DFT results

crystal	space group	functional	interband ε2 (3 eV)	interband ε2 (5 eV)
Zr2RuCu	P4/mmm	r²SCAN	14	12